Simulation summary

| Compound | Space group | Functional | Remark | Net moment [μB/formula unit] |
|---|---|---|---|---|
| Ni$_2$Cu$_3$ | C2/m, monoclinic | r2SCAN meta-GGA | - | 0.00 |
| NiAsTe | P213 | r²SCAN+rVV10 | - | 0.00 |
| RaSr$_2$(O$_2$)$_3$ | C2/c, monoclinic | r2SCAN meta-GGA | - | 0.00 |
| CePd2As2 | I4/mmm | r2SCAN meta-GGA | - | 0.9 |
| InFeF6 | P42nm | PBE+U | another spin order may be lower | 5.00 |
| KInCr2F10 | Pmma | PBE+U | - | 0.00 |
| MoMnGaC | P-3m1 | rMGGAC | another spin order may be lower | 2.57 |
| HfCo$_3$B$_2$ | R-3m, rhombohedral | r2SCAN meta-GGA | - | 0.00 |
| Co3B | I-42m | r2SCAN meta-GGA | another spin order may be lower | 4.39 |
| La$_3$ZnO | Cmcm, orthorhombic | r²SCAN+rVV10 | - | 0.00 |
| AlCoAg$_{14}$ | Cmmm, orthorhombic | r2SCAN meta-GGA | another spin order may be lower | 2.02 |
| Ta$_3$Ru$_2$ | P4/mmm, tetragonal | r2SCAN meta-GGA | - | 0.64 |